According to r2SCAN+U+rVV10 shifted to the HSE06 gap, HgMnCl6 in R-3m has a calculated E_onset − E_g of 0.14 eV, a photon energy at which the direct absorption coefficient reaches 10 μm⁻¹ of 2.06 eV, an α at 589 nm (direct transitions only) of 16 per μm and a photovoltaic efficiency limit of a 0.5 μm film from direct optical transitions of 21.3 %. At the r2SCAN shifted to the HSE06 gap+SOC level, Cs3LaAc2Te6 in C2/m shows a calculated E_onset − E_g of 0.39 eV, a photon energy at which the direct absorption coefficient reaches 10 μm⁻¹ of 2.91 eV, an α at 589 nm (direct transitions only) of 0.00 per μm and a photovoltaic efficiency limit of a 0.5 μm film from direct optical transitions of 9.7 %. At the r2SCAN shifted to the HSE06 gap level, Na2Cd2O3 in P21/c shows a calculated E_onset − E_g of 0.03 eV, a photon energy at which the direct absorption coefficient reaches 10 μm⁻¹ of 2.55 eV, an α at 589 nm (direct transitions only) of 5.6 per μm and a photovoltaic efficiency limit of a 0.5 μm film from direct optical transitions of 29.7 %. According to r2SCAN+rVV10 shifted to the HSE06 gap, C15H13MnNO5 in P-1 has a calculated E_onset − E_g of 0.11 eV, a photon energy at which the direct absorption coefficient reaches 10 μm⁻¹ of 2.98 eV, an α at 589 nm (direct transitions only) of 0.00 per μm and a photovoltaic efficiency limit of a 0.5 μm film from direct optical transitions of 8.3 %. According to r2SCAN shifted to the HSE06 gap, Rb2RuTe3O12 in R-3m has a calculated E_onset − E_g of 0.05 eV, a photon energy at which the direct absorption coefficient reaches 10 μm⁻¹ of 2.97 eV, an α at 589 nm (direct transitions only) of 0.00 per μm and a photovoltaic efficiency limit of a 0.5 μm film from direct optical transitions of 10.5 %. At the r2SCAN shifted to the HSE06 gap level, Ga4Se3 in Pnnm shows a calculated E_onset − E_g of 0.08 eV, a photon energy at which the direct absorption coefficient reaches 10 μm⁻¹ of 2.26 eV, an α at 589 nm (direct transitions only) of 7.9 per μm and a photovoltaic efficiency limit of a 0.5 μm film from direct optical transitions of 28.8 %. According to r2SCAN+rVV10 shifted to the HSE06 gap, Cs2CuVS4 in Fddd has a calculated E_onset − E_g of 0.37 eV, a photon energy at which the direct absorption coefficient reaches 10 μm⁻¹ of 2.80 eV, an α at 589 nm (direct transitions only) of 0.00 per μm and a photovoltaic efficiency limit of a 0.5 μm film from direct optical transitions of 7.9 %. At the r2SCAN+rVV10 shifted to the HSE06 gap level, Tb2CBrCl in P3m1 (remark: 4f levels left out) shows a calculated E_onset − E_g of 0.03 eV, a photon energy at which the direct absorption coefficient reaches 10 μm⁻¹ of 1.52 eV, an α at 589 nm (direct transitions only) of 18 per μm and a photovoltaic efficiency limit of a 0.5 μm film from direct optical transitions of 31.4 %. At the r2SCAN+rVV10 shifted to the HSE06 gap level, MgSb4Se7 in P-3m1 shows a calculated E_onset − E_g of 0.42 eV, a photon energy at which the direct absorption coefficient reaches 10 μm⁻¹ of 1.41 eV, an α at 589 nm (direct transitions only) of 34 per μm and a photovoltaic efficiency limit of a 0.5 μm film from direct optical transitions of 12.3 %. At the r2SCAN shifted to the HSE06 gap level, Na2MgZrSe4 in P2/m shows a calculated E_onset − E_g of 0.07 eV, a photon energy at which the direct absorption coefficient reaches 10 μm⁻¹ of 2.76 eV, an α at 589 nm (direct transitions only) of 1.6 per μm and a photovoltaic efficiency limit of a 0.5 μm film from direct optical transitions of 27.9 %. According to r2SCAN shifted to the HSE06 gap+SOC, RbPbIBr2 in P4/mbm has a calculated E_onset − E_g of 0.08 eV, a photon energy at which the direct absorption coefficient reaches 10 μm⁻¹ of 2.41 eV, an α at 589 nm (direct transitions only) of 3.8 per μm and a photovoltaic efficiency limit of a 0.5 μm film from direct optical transitions of 29.6 %. At the r2SCAN shifted to the HSE06 gap level, Cu2ZrTe2S in C2/m shows a calculated E_onset − E_g of 0.21 eV, a photon energy at which the direct absorption coefficient reaches 10 μm⁻¹ of 1.81 eV, an α at 589 nm (direct transitions only) of 18 per μm and a photovoltaic efficiency limit of a 0.5 μm film from direct optical transitions of 22.3 %. At the r2SCAN+rVV10 shifted to the HSE06 gap level, beta-CsSnI3 shows a calculated E_onset − E_g of 0.16 eV, a photon energy at which the direct absorption coefficient reaches 10 μm⁻¹ of 1.82 eV, an α at 589 nm (direct transitions only) of 19 per μm and a photovoltaic efficiency limit of a 0.5 μm film from direct optical transitions of 21.2 %. At the r2SCAN+U shifted to the HSE06 gap level, MnHfSb2O8 in Cmmm shows a calculated E_onset − E_g of 0.87 eV, a photon energy at which the direct absorption coefficient reaches 10 μm⁻¹ of 4.25 eV, an α at 589 nm (direct transitions only) of 0.15 per μm and a photovoltaic efficiency limit of a 0.5 μm film from direct optical transitions of 9.6 %. According to r2SCAN+rVV10 shifted to the HSE06 gap, AuInS2 in Pccm has a calculated E_onset − E_g of 0.62 eV, a photon energy at which the direct absorption coefficient reaches 10 μm⁻¹ of 3.38 eV, an α at 589 nm (direct transitions only) of 0.00 per μm and a photovoltaic efficiency limit of a 0.5 μm film from direct optical transitions of 6.4 %. At the r2SCAN+rVV10 shifted to the HSE06 gap level, YGaI4 in C2/m shows a calculated E_onset − E_g of 1.23 eV, a photon energy at which the direct absorption coefficient reaches 10 μm⁻¹ of 3.18 eV, an α at 589 nm (direct transitions only) of 0.033 per μm and a photovoltaic efficiency limit of a 0.5 μm film from direct optical transitions of 3.1 %.